According to DFT-HSE06, the Na-vacancy pair (Na_{Zn}–V_{O}) in ZnO (remark: a level of Na_Zn may be missing) has a binding energy of the complex (positive if bound) for (Na_{Zn}–V_{O})• formed from Na_{Zn}′ + V_{O}•• of 1.31 eV and a binding energy of the complex (positive if bound) for (Na_{Zn}–V_{O})′ formed from Na_{Zn}′ + V_{O}× of 0.24 eV.
At the DFT-HSE06 level, Be on Ga's site next to N on O's site in β-Ga2O3 (C2/m) (remark: Be_Ga–N_O(+1) is lower with its parts further apart) shows a binding energy of the complex (positive if bound) for (Be_{Ga}–N_{O})• formed from Be_{Ga}′ + N_{O}•• of 1.24 eV.
According to PBE0, the C-C pair (C_{O}–C_{O}) in alpha-quartz SiO2 has a binding energy of the complex (positive if bound) for (C_{O}–C_{O})× formed from C_{O}× + C_{O}× of 4.70 eV and a binding energy of the complex (positive if bound) for (C_{O}–C_{O})′ formed from C_{O}′ + C_{O}× of 3.89 eV.
According to DFT-HSE06, As on Ga's site next to a vacancy of Ga in zinc-blende GaAs (F-43m) (remark: As_Ga–v_Ga(+1) can rearrange into a lower defect; As_Ga–v_Ga can rearrange into a lower defect; v_Ga can rearrange into a lower defect) has a binding energy of the complex (positive if bound) for (As_{Ga}–V_{Ga})• formed from As_{Ga}•• + V_{Ga}′ of 0.97 eV.
At the DFT-HSE06 level, the Al-Bi pair (Al_{Si}–Bi_{Si}) in Si shows a binding energy of the complex (positive if bound) for p-type limit, EF = Ev of 0.66 eV, a binding energy of the complex (positive if bound) for EF = Ev + Eg/2 of 0.66 eV, a binding energy of the complex (positive if bound) for n-type limit, EF = Ec of 0.62 eV and a binding energy of the complex (positive if bound) for neutral defects of 1.76 eV.
At the DFT-HSE06 level, C on N's site next to Mg on Si's site in β-Si3N4 (P63/m) (remark: C_N–Mg_Si can rearrange into a lower defect) shows a binding energy of the complex (positive if bound) for EF = Ev + Eg/2 of -1.55 eV, a binding energy of the complex (positive if bound) for n-type limit, EF = Ec of -2.06 eV and a binding energy of the complex (positive if bound) for neutral defects of 1.64 eV.
At the DFT-HSE06 level, the Ge-Hf pair (Ge_{Al}–Hf_{Al}) in corundum (Al2O3) (remark: some electrons of Ge_Al–Hf_Al(-4) may be the host's own; Ge_Al–Hf_Al(-4) may not be converged; the host may rearrange around Ge_Al–Hf_Al(-4); some electrons of Ge_Al(-3) may be the host's own; some electrons of Hf_Al(-2) may be the host's own) shows a binding energy of the complex (positive if bound) for n-type limit, EF = Ec of 1.21 eV.
According to DFT-r2SCAN, the Ge-N pair (Ge_{Ga}–N_{i}) in GaN has a binding energy of the complex (positive if bound) for (Ge_{Ga}–N_{i})•• formed from Ge_{Ga}• + N_{i}• of -0.65 eV, a binding energy of the complex (positive if bound) for (Ge_{Ga}–N_{i})• formed from Ge_{Ga}• + N_{i}× of 0.18 eV and a binding energy of the complex (positive if bound) for (Ge_{Ga}–N_{i})× formed from Ge_{Ga}• + N_{i}′ of 0.94 eV.
According to DFT-HSE06, the N-H pair (N_{B}–H_{i}) in h-BN (P6_3/mmc, No. 194) has a binding energy of the complex (positive if bound) for (N_{B}–H_{i})• formed from N_{B}× + H_{i}• of 1.39 eV and a binding energy of the complex (positive if bound) for (N_{B}–H_{i})× formed from N_{B}× + H_{i}× of 2.52 eV.
At the DFT-HSE06 level, the La-N pair (La_{Zr}–N_{O}) in baddeleyite (ZrO2) (remark: the host may rearrange around La_Zr–N_O(+6); La_Zr–N_O(+6) may not be converged; the host may rearrange around La_Zr(+1)) shows a binding energy of the complex (positive if bound) for (La_{Zr}–N_{O})•••••• formed from La_{Zr}• + N_{O}••••• of 1.31 eV.
According to DFT-r2SCAN, F on O's site next to La on Hf's site in HfSiO4 (I41/amd) has a binding energy of the complex (positive if bound) for (F_{O}–La_{Hf})• formed from F_{O}• + La_{Hf}× of 0.41 eV and a binding energy of the complex (positive if bound) for (F_{O}–La_{Hf})× formed from F_{O}• + La_{Hf}′ of 0.66 eV.
At the DFT-HSE06 level, the Ti-O pair (Ti_{Hf}–O_{i}) in monoclinic HfO2 shows a binding energy of the complex (positive if bound) for (Ti_{Hf}–O_{i})•• formed from Ti_{Hf}× + O_{i}•• of 0.45 eV, a binding energy of the complex (positive if bound) for (Ti_{Hf}–O_{i})• formed from Ti_{Hf}× + O_{i}• of 0.34 eV, a binding energy of the complex (positive if bound) for (Ti_{Hf}–O_{i})× formed from Ti_{Hf}× + O_{i}× of 0.05 eV, a binding energy of the complex (positive if bound) for (Ti_{Hf}–O_{i})′′ formed from Ti_{Hf}× + O_{i}′′ of 0.28 eV, a binding energy of the complex (positive if bound) for (Ti_{Hf}–O_{i})′′′ formed from Ti_{Hf}′ + O_{i}′′ of -0.06 eV and a binding energy of the complex (positive if bound) for (Ti_{Hf}–O_{i})′′′′ formed from Ti_{Hf}′′ + O_{i}′′ of -0.30 eV.